Simulation summary

Task: estimate the PBEsol result for Pt2Cu5Ni (I4/mmm).
Answer: cell volume V 195.2 Å³ and number of formula units Z 2

Q: What does r2SCAN+rVV10 give for RbNi3O6 (C2/m)?
A: The unit cell volume is 271.6 Å³, the number of atoms in the cell is 20 and the volume per atom is 13.58 Å³.

Q: What does r2SCAN give for Au8Zn2Sn (C2/m)?
A: The unit cell volume (Z = 2) is 387.3 Å³ and the volume per atom is 17.60 Å³.

Task: estimate the r2SCAN result for ZrTi3Pd12 (P4/mmm).
Answer: cell volume V (16 atoms) 241.0 Å³ and volume per atom 15.06 Å³

Task: estimate the r2SCAN result for Al2W3N6 (P6322).
Answer: volume of the unit cell (Z = 2) 213.4 Å³

Task: estimate the r2SCAN+rVV10 result for BiSbSSe2 (P3m1).
Answer: volume of the unit cell 137.6 Å³, number of formula units Z 1 and volume per atom 27.51 Å³

Task: estimate the r2SCAN result for zinc-blende TaC.
Answer: cell volume V 111.5 Å³ and number of formula units Z 4

Q: What does r2SCAN+rVV10 give for delta-GeS2 (I41/acd)?
A: The volume of the unit cell (96 atoms) is 2298 Å³.

Task: estimate the rev-vdW-DF2 result for Sr2Ir2InSi (P4mm).
Answer: volume of the conventional unit cell (6 atoms) 144.8 Å³ and volume per atom 24.14 Å³

Q: What does r2SCAN+rVV10 give for CoTe (F-43m)?
A: The volume of the unit cell (8 atoms) is 205.7 Å³.

Q: What does PW91 give for Pt2Si3 (P-3m1)?
A: The unit-cell volume (Z = 1) is 82.24 Å³ and the volume per atom is 16.45 Å³.

Q: What does vdW-DF2 give for SnSi3 (P-4m2)?
A: The cell volume V (4 atoms) is 103.0 Å³.

Q: What does optB88-vdW give for NbMoCN (P-6m2)?
A: The unit cell volume is 87.31 Å³, the number of atoms in the cell is 8 and the volume per atom is 10.91 Å³.

Task: estimate the PBEsol result for TiMoAs2 (Pmc21).
Answer: unit-cell volume (8 atoms) 129.7 Å³

Q: What does r2SCAN+D3(BJ)-ATM give for ErSc (P-6m2) (remark: doubtful)?
A: The conventional cell volume is 56.86 Å³, the number of atoms in the cell is 2 and the volume per atom is 28.43 Å³.

Task: estimate the PBE result for B2 ScAg.
Answer: volume of the unit cell 40.66 Å³ and number of atoms in the cell 2

Task: estimate the MACE-MPA-0 (machine-learned potential) result for α-cristobalite SiO2 (P41212).
Answer: unit cell volume (Z = 4) 186.1 Å³ and volume per atom 15.51 Å³

Task: estimate the r2SCAN+rVV10 result for Cs2ReBr6 (Fm-3m).
Answer: unit-cell volume (Z = 4) 1203 Å³ and volume per atom 33.41 Å³

Q: What does HSEsol give for CuHg2BSe4 (I-4)?
A: The unit-cell volume is 347.5 Å³, the number of formula units Z is 2 and the volume per atom is 21.72 Å³.

Task: estimate the r2SCAN result for Sc2SSe2 (C2/m).
Answer: unit cell volume 464.2 Å³ and number of formula units Z 4

Task: estimate the GFN1-xTB (tight binding) result for SbB3N4 (Pmm2).
Answer: unit cell volume (Z = 1) 106.9 Å³

Task: estimate the MEAM (force field) result for SiC (Imm2) (remark: doubtful: it relaxed to a cell whose proportions differ from the given one's by over 8%).
Answer: cell volume V 211.5 Å³ and number of formula units Z 10

Task: estimate the r2SCAN result for Sc2SnGe (Cmcm).
Answer: cell volume 339.4 Å³, number of atoms in the cell 16 and volume per atom 21.21 Å³

Q: What does r2SCAN give for CsHgAlTe3 (C2/c)?
A: The unit cell volume is 3741 Å³ and the number of atoms in the cell is 96.